Computed values

- rhombohedral barium aluminum zirconium oxide BaAl2ZrO6 (#155): r²SCAN conventional cell volume (hexagonal axes) 324.8 Å³, number of atoms in the cell 30
- hexagonal intermetallic CaPd2Ga3 (#191): BLYP conventional cell volume 116.1 Å³, number of formula units Z 1
- tetragonal Cu2GaAsSe4 (#121): DFT-LDA conventional cell volume 352.4 Å³, number of formula units Z 2
- monoclinic nickel vanadium sulfide NiV2S4 (#12): r²SCAN (remark: doubtful: a missing or small moment may come from starting with too little spin, or none) conventional cell volume 206.1 Å³, number of atoms in the cell 14
- triclinic Cu2InAlSe3S (#1): r²SCAN conventional cell volume 177.4 Å³, number of formula units Z 1
- KHO (Cmc21): GGA-PBEsol conventional cell volume (Z = 4) 157.9 Å³
- tetragonal intermetallic ZrInBi (#139): r2SCAN+rVV10 conventional cell volume 306.5 Å³, number of formula units Z 4
- zinc-blende indium(III) antimonide (#216): SG4 conventional cell volume (Z = 4) 276.5 Å³
- orthorhombic La2SbSe (#74): GGA-PBEsol conventional cell volume (32 atoms) 976.2 Å³
- tetragonal lead aluminum tin oxide PbAl2SnO6 (#123): DFT-LDA conventional cell volume 101.3 Å³, number of atoms in the cell 10, volume per atom 10.13 Å³
- rhombohedral Cs4ZnPAs (#160): r²SCAN conventional cell volume (hexagonal axes) 936.6 Å³, number of formula units Z 3
- MgCuSn (F-43m): GGA-PBE conventional cell volume 244.0 Å³, number of formula units Z 4, volume per atom 20.33 Å³
- monoclinic trititanic acid (#12): AM05 conventional cell volume 559.2 Å³, number of atoms in the cell 48
- monoclinic niobium molybdenum sulfide NbMoS4 (#8): rev-vdW-DF2 conventional cell volume 220.3 Å³, number of formula units Z 2
- hexagonal Ga4TeSe3 (#186): r2SCAN+rVV10 conventional cell volume 415.2 Å³, number of formula units Z 2
- InSb2O6 (P-31m): GGA-PBEsol conventional cell volume 116.2 Å³, number of atoms in the cell 9, volume per atom 12.91 Å³
- 3R-tungsten disulphide: optB88-vdW conventional cell volume (hexagonal axes, Z = 3) 164.5 Å³, volume per atom 18.28 Å³
- orthorhombic Nb2Si2CGe3 (#38): GGA-PBE conventional cell volume (16 atoms) 308.7 Å³
- orthorhombic intermetallic AuAl (#62): PET-MAD-S 1.6 (machine-learned potential) conventional cell volume (8 atoms) 139.6 Å³
- tetragonal indium copper oxide InCuO (#111): MACE-MPA-0 (machine-learned potential) conventional cell volume (Z = 4) 214.6 Å³
- trigonal sodium lithium tin fluoride NaLiSnF6 (#149): GGA-PBEsol conventional cell volume 110.7 Å³, number of formula units Z 1, volume per atom 12.30 Å³
- Y2MgO4 (P-3m1): r²SCAN conventional cell volume 181.4 Å³, number of atoms in the cell 14
- tetragonal intermetallic TiPt3 (#139): r²SCAN conventional cell volume 241.4 Å³, number of atoms in the cell 16
- monoclinic sodium lithium manganese telluride NaLiMn3Te4 (#8): PET-OMat-S (machine-learned potential) conventional cell volume 540.0 Å³, number of atoms in the cell 18
- orthorhombic potassium indium nickel phosphide K2InNiP2 (#64): GGA-PBE conventional cell volume 1163 Å³, number of formula units Z 8
- monoclinic niobium pentachloride (#12): r2SCAN+rVV10 conventional cell volume (24 atoms) 630.0 Å³
- alpha-bismuth monoiodide: DFT-LDA conventional cell volume (32 atoms) 1214 Å³
- tetragonal magnesium aluminum telluride MgAl2Te4 (#82): DFT-LDA conventional cell volume 433.4 Å³, number of formula units Z 2
- C6H4F4Br2Bi2 (P-1): rVV10 conventional cell volume (Z = 1) 306.2 Å³, volume per atom 17.01 Å³
- monoclinic K2Te2S (#9): r²SCAN conventional cell volume (Z = 4) 686.8 Å³
- trigonal intermetallic Y2Pt3AuAl2 (#156): r2SCAN+rVV10 conventional cell volume 150.3 Å³, number of atoms in the cell 8, volume per atom 18.79 Å³
- spinel CdGa2O4 (Fd-3m): GGA-PBEsol conventional cell volume (56 atoms) 644.3 Å³